Within r²SCAN, Cu<sub>3</sub>Hf [Pmmn] is found to have a net moment of 0.00 μB/atom.

Within r2SCAN+U, Co<sub>3</sub>O<sub>6</sub>H<sub>2</sub> [Pnma] is found to have a net moment of 0.00 μB/atom.